First-principles data

- cesium thallium chloride (Cs2Tl3Cl5) (C2/m, No. 12): r2SCAN+rVV10 minimum Tl–Cl interatomic distance 3.07 Å, minimum Cs–Cl interatomic distance 3.47 Å